## K4TeSe [P4/mmm]
HISS+SOC results
volume of the unit cell (6 atoms): 249.9 Å³
volume per atom: 41.65 Å³

## TiGe [F-43m]
DFT-PBE results
unit cell volume: 199.2 Å³
number of formula units Z: 4